Computed values

MoRu4Al3 (space group P4/mmm, No. 123) was studied in AM05, where its unit cell volume (8 atoms) equals 108.1 Å³.
CaSrTi2O6 (space group Amm2, No. 38) was studied in PBE, where its unit cell volume equals 243.5 Å³ and its number of atoms in the cell equals 20.
CrRuCl6 (space group R3) was studied in r2SCAN+U, where its unit cell volume (hexagonal axes) equals 567.6 Å³ and its number of atoms in the cell equals 24.
Cd2SnGeO6 (space group R3, No. 146) was studied in MACE-MPA-0 (machine-learned potential), where its unit cell volume (hexagonal axes) equals 380.6 Å³ and its number of formula units Z equals 3.
Within PBEsol, chalcopyrite CdGeAs2 is found to have a unit cell volume (Z = 4) of 399.8 Å³.
Within r2SCAN, TiMnSi (space group Pnma) is found to have a unit cell volume (Z = 4) of 169.8 Å³ and a volume per atom of 14.15 Å³.
AlCO4 (space group P-3, No. 147) was studied in r2SCAN+rVV10, where its unit cell volume (Z = 4) equals 354.2 Å³.
hexagonal-diamond Ge was studied in Tersoff (force field), where its unit cell volume equals 90.51 Å³, its number of atoms in the cell equals 4 and its volume per atom equals 22.63 Å³.